Simulation summary

Al2Sn2O5 in P2/c, No. 13
functional: r2SCAN+rVV10
calculated smallest direct gap: 2.74 eV